Calculated properties

KTlB2Br8 (R-3) by r2SCAN+rVV10 => main component Vzz of the EFG tensor at B -0.20 ×10²¹ V/m², B-site field-gradient asymmetry parameter 0.00, magnitude of the B quadrupole coupling constant 0.196 MHz, B NQR frequency ν_NQR (highest line) 0.098 MHz
V2WPd (Cmmm) by r2SCAN meta-GGA => main component Vzz of the EFG tensor at V -1.39 ×10²¹ V/m², V-site field-gradient asymmetry parameter 0.37, magnitude of the V quadrupole coupling constant 1.75 MHz, V NQR frequency ν_NQR (highest line) 0.370 MHz, main component Vzz of the EFG tensor at W -7.03 ×10²¹ V/m², W-site field-gradient asymmetry parameter 0.17
ZnCd2Te3 (Cc) by r2SCAN+rVV10 => main component Vzz of the EFG tensor at Zn -0.33 ×10²¹ V/m², Zn-site field-gradient asymmetry parameter 0.50, magnitude of the Zn quadrupole coupling constant 0.978 MHz, Zn NQR frequency ν_NQR (highest line) 0.281 MHz
Sc3PdO6 (R-3) by r2SCAN meta-GGA => main component Vzz of the EFG tensor at Sc 3.08 ×10²¹ V/m², Sc-site field-gradient asymmetry parameter 0.29, magnitude of the Sc quadrupole coupling constant 16.4 MHz, Sc NQR frequency ν_NQR (highest line) 3.48 MHz
Pt8Cu3B2 (C2/m) by r2SCAN meta-GGA => main component Vzz of the EFG tensor at B 1.00 ×10²¹ V/m², B-site field-gradient asymmetry parameter 0.16, magnitude of the B quadrupole coupling constant 0.985 MHz, B NQR frequency ν_NQR (highest line) 0.495 MHz
AlNi4Y2Ge3 (P-4m2) by r2SCAN meta-GGA => main component Vzz of the EFG tensor at Y 3.16 ×10²¹ V/m², Y-site field-gradient asymmetry parameter 0.92, main component Vzz of the EFG tensor at Al -1.95 ×10²¹ V/m², Al-site field-gradient asymmetry parameter 0.00, magnitude of the Al quadrupole coupling constant 6.91 MHz, Al NQR frequency ν_NQR (highest line) 2.07 MHz
Cr6CeS8 (R-3) by r2SCAN meta-GGA => main component Vzz of the EFG tensor at Cr -2.47 ×10²¹ V/m², Cr-site field-gradient asymmetry parameter 0.23, magnitude of the Cr quadrupole coupling constant 8.96 MHz, Cr NQR frequency ν_NQR (highest line) 4.52 MHz
Ruddlesden–Popper SnCs2I2Cl2 (I4/mmm) by r2SCAN+rVV10 => main component Vzz of the EFG tensor at Cs 0.57 ×10²¹ V/m², Cs-site field-gradient asymmetry parameter 0.00, magnitude of the Cs quadrupole coupling constant 0.047 MHz, Cs NQR frequency ν_NQR (highest line) 0.010 MHz, main component Vzz of the EFG tensor at Sn -5.96 ×10²¹ V/m², Sn-site field-gradient asymmetry parameter 0.00
Pd4MgLa2As3 (P-4m2) by r2SCAN meta-GGA => main component Vzz of the EFG tensor at La -5.98 ×10²¹ V/m², La-site field-gradient asymmetry parameter 0.99, magnitude of the La quadrupole coupling constant 29.8 MHz, La NQR frequency ν_NQR (highest line) 5.71 MHz, main component Vzz of the EFG tensor at Mg -0.25 ×10²¹ V/m², Mg-site field-gradient asymmetry parameter 0.00
PdMnP (P-62m) by r2SCAN meta-GGA => main component Vzz of the EFG tensor at Mn 3.11 ×10²¹ V/m², Mn-site field-gradient asymmetry parameter 0.26, magnitude of the Mn quadrupole coupling constant 24.8 MHz, Mn NQR frequency ν_NQR (highest line) 7.35 MHz
Al3Ga2Sc2 (C2/m) by r2SCAN meta-GGA => main component Vzz of the EFG tensor at Sc -2.09 ×10²¹ V/m², Sc-site field-gradient asymmetry parameter 0.36, magnitude of the Sc quadrupole coupling constant 11.1 MHz, Sc NQR frequency ν_NQR (highest line) 2.35 MHz, main component Vzz of the EFG tensor at Ga 3.91 ×10²¹ V/m², Ga-site field-gradient asymmetry parameter 0.13
PdAu (Pmma) by r2SCAN meta-GGA => main component Vzz of the EFG tensor at Pd -0.71 ×10²¹ V/m², Pd-site field-gradient asymmetry parameter 0.84, magnitude of the Pd quadrupole coupling constant 11.4 MHz, Pd NQR frequency ν_NQR (highest line) 3.09 MHz
SrLaAgTe3 (P21/m) by r2SCAN+rVV10 => main component Vzz of the EFG tensor at La -2.13 ×10²¹ V/m², La-site field-gradient asymmetry parameter 0.25, magnitude of the La quadrupole coupling constant 10.6 MHz, La NQR frequency ν_NQR (highest line) 2.26 MHz
Ga2Te2S (Imm2) by r2SCAN+rVV10 => main component Vzz of the EFG tensor at S -14.3 ×10²¹ V/m², S-site field-gradient asymmetry parameter 0.63, magnitude of the S quadrupole coupling constant 24.0 MHz, S NQR frequency ν_NQR (highest line) 12.8 MHz
La(CN2)Br (P21/m) by r2SCAN meta-GGA => main component Vzz of the EFG tensor at La -10.0 ×10²¹ V/m², La-site field-gradient asymmetry parameter 0.23, magnitude of the La quadrupole coupling constant 49.9 MHz, La NQR frequency ν_NQR (highest line) 10.6 MHz, main component Vzz of the EFG tensor at C -4.06 ×10²¹ V/m², C-site field-gradient asymmetry parameter 0.19
SnNiY (Pnma) by r2SCAN meta-GGA => main component Vzz of the EFG tensor at Y -1.59 ×10²¹ V/m², Y-site field-gradient asymmetry parameter 0.96, main component Vzz of the EFG tensor at Ni 2.17 ×10²¹ V/m², Ni-site field-gradient asymmetry parameter 0.97, magnitude of the Ni quadrupole coupling constant 8.49 MHz, Ni NQR frequency ν_NQR (highest line) 4.86 MHz
Pd2Ca4Ba (Ima2) by r2SCAN meta-GGA => main component Vzz of the EFG tensor at Ba 4.82 ×10²¹ V/m², Ba-site field-gradient asymmetry parameter 0.49, magnitude of the Ba quadrupole coupling constant 27.5 MHz, Ba NQR frequency ν_NQR (highest line) 14.3 MHz
ZrZnCu2S4 (I-42m) by r2SCAN meta-GGA => main component Vzz of the EFG tensor at S -3.04 ×10²¹ V/m², S-site field-gradient asymmetry parameter 0.79, magnitude of the S quadrupole coupling constant 5.10 MHz, S NQR frequency ν_NQR (highest line) 2.80 MHz
Sr3Te2Se (Immm) by r2SCAN+rVV10 => main component Vzz of the EFG tensor at Te 1.66 ×10²¹ V/m², Te-site field-gradient asymmetry parameter 0.29, main component Vzz of the EFG tensor at Se -2.09 ×10²¹ V/m², Se-site field-gradient asymmetry parameter 0.53
Mn3CoO8 (R-3m) by r2SCAN+U+rVV10 => main component Vzz of the EFG tensor at Co 12.1 ×10²¹ V/m², Co-site field-gradient asymmetry parameter 0.00, magnitude of the Co quadrupole coupling constant 123 MHz, Co NQR frequency ν_NQR (highest line) 26.3 MHz, main component Vzz of the EFG tensor at Mn 2.29 ×10²¹ V/m², Mn-site field-gradient asymmetry parameter 0.06
Bi2CrSe4Cl (C2/m) by r2SCAN+rVV10 => main component Vzz of the EFG tensor at Bi -21.7 ×10²¹ V/m², Bi-site field-gradient asymmetry parameter 0.87, magnitude of the Bi quadrupole coupling constant 222 MHz, Bi NQR frequency ν_NQR (highest line) 34.6 MHz, main component Vzz of the EFG tensor at Cr -1.60 ×10²¹ V/m², Cr-site field-gradient asymmetry parameter 0.69
C3H14N2O11S2U (P-1) by r2SCAN+rVV10 => main component Vzz of the EFG tensor at U 104 ×10²¹ V/m², U-site field-gradient asymmetry parameter 0.04
Al4InAg3Ba2 (P-4m2) by r2SCAN meta-GGA => main component Vzz of the EFG tensor at Ba 3.67 ×10²¹ V/m², Ba-site field-gradient asymmetry parameter 0.50, magnitude of the Ba quadrupole coupling constant 20.9 MHz, Ba NQR frequency ν_NQR (highest line) 10.9 MHz, main component Vzz of the EFG tensor at In -7.70 ×10²¹ V/m², In-site field-gradient asymmetry parameter 0.00
HgNa2OBr2 (Cmcm) by r2SCAN+rVV10 => main component Vzz of the EFG tensor at Na -1.34 ×10²¹ V/m², Na-site field-gradient asymmetry parameter 0.40, magnitude of the Na quadrupole coupling constant 3.37 MHz, Na NQR frequency ν_NQR (highest line) 1.73 MHz, main component Vzz of the EFG tensor at O -12.5 ×10²¹ V/m², O-site field-gradient asymmetry parameter 0.33